Task: estimate the r²SCAN with HSE06 band edges result for silicon substituting for phosphorus (SiP) in alpha-iron tetraphosphide (4e (0.49, 0.22, 0.97)).
Answer: ZPL (e⁻ capture at q = 0) 1.26 eV, E_rel (e⁻ capture at q = 0) 0.42 eV, mean phonon energy of the q → q − 1 electron-capture transition with q = 0 38 meV, Huang–Rhys factor (lower bound) for electron capture in the 0 charge state 11.0, classical electron capture barrier ΔEb (initial charge 0) 0.43 eV and emission maximum assuming radiative electron capture by a center of charge 0 0.84 eV

Q: What does r²SCAN with HSE06 band edges give for Na vacancy in Na8Ga2O7 (P21/c) (site 4e at 0.16 0.5 0.48) (remark: further charges may be stable)?
A: The ZPL (e⁻ capture at q = 0) is 2.34 eV, the E_rel (e⁻ capture at q = 0) is 1.17 eV, the mean phonon energy of the q → q − 1 electron-capture transition with q = 0 is 48 meV, the Huang–Rhys factor (lower bound) for electron capture in the 0 charge state is 24.7, the classical electron capture barrier ΔEb (initial charge 0) is 0.29 eV and the emission maximum assuming radiative electron capture by a center of charge 0 is 1.16 eV.

Task: estimate the r²SCAN+rVV10 with HSE06 band edges result for a selenium vacancy (VSe) in Sn₂TeSe₆ (C2/m) (Wyckoff site 4i, x = 0.17, y = 0, z = 0.09) (remark: further charges may be stable).
Answer: zero-phonon energy for hole capture at a centre of charge +1 0.37 eV, Franck–Condon relaxation energy on hole trapping by the +1 charge state 0.46 eV, avg. phonon energy (h⁺ capture at q = +1) 12 meV, lower limit on the Huang–Rhys factor for hole capture by a center of charge +1 38.0 and ΔEb (classical, nonradiative hole capture, q = +1) 0.00 eV

Task: estimate the r²SCAN with HSE06 band edges result for the sulfur self-interstitial (Sᵢ) in iridium sesquisulfide (Pbcn).
Answer: ZPL (e⁻ capture at q = +1) 1.16 eV, E_rel (e⁻ capture at q = +1) 0.29 eV, emission maximum assuming radiative electron capture by a center of charge +1 0.87 eV and emission linewidth at 300 K for electron capture by the +1 charge state 0.29 eV

Task: estimate the r²SCAN with HSE06 band edges result for nitrogen substituting for oxygen (NO) in TaLaBa₂O₆ (C2/m) (Wyckoff 8j, x = 0.04, y = 0.27, z = 0.31) (remark: further charges may be stable).
Answer: ZPL (e⁻ capture at q = 0) 3.07 eV, E_rel (e⁻ capture at q = 0) 1.37 eV, mean phonon energy of the q → q − 1 electron-capture transition with q = 0 43 meV, Huang–Rhys factor (lower bound) for electron capture in the 0 charge state 31.5 and emission maximum assuming radiative electron capture by a center of charge 0 1.70 eV

Q: What does r²SCAN with HSE06 band edges give for an yttrium vacancy (VY) in Ag₅YSr₂S₆ (C2/m) (remark: further charges may be stable)?
A: The ZPL (e⁻ capture at q = +1) is 1.43 eV, the E_rel (e⁻ capture at q = +1) is 1.61 eV, the mean phonon energy of the q → q − 1 electron-capture transition with q = +1 is 20 meV, the Huang–Rhys factor (lower bound) for electron capture in the +1 charge state is 81.1 and the classical electron capture barrier ΔEb (initial charge +1) is 0.00 eV.

Q: What does r²SCAN with HSE06 band edges give for magnesium substituting for yttrium (MgY) in Ba₂YC₂O₆F₃ (Pbcn) (remark: further charges may be stable)?
A: The ZPL (e⁻ capture at q = 0) is 5.25 eV, the E_rel (e⁻ capture at q = 0) is 1.19 eV, the mean phonon energy of the q → q − 1 electron-capture transition with q = 0 is 84 meV, the classical electron capture barrier ΔEb (initial charge 0) is 3.46 eV, the emission maximum assuming radiative electron capture by a center of charge 0 is 4.06 eV and the emission linewidth at 300 K for electron capture by the 0 charge state is 0.77 eV.

Q: What does r²SCAN with HSE06 band edges give for antimony substituting for gallium (SbGa) in α-gallium(III) nitride (remark: further charges may be stable)?
A: The zero-phonon energy for hole capture at a centre of charge +1 is 2.46 eV, the Franck–Condon relaxation energy on hole trapping by the +1 charge state is 0.64 eV, the avg. phonon energy (h⁺ capture at q = +1) is 75 meV, the lower limit on the Huang–Rhys factor for hole capture by a center of charge +1 is 8.6, the ΔEb (classical, nonradiative hole capture, q = +1) is 1.29 eV and the free-to-bound emission peak (radiative hole capture, initial q = +1) is 1.82 eV.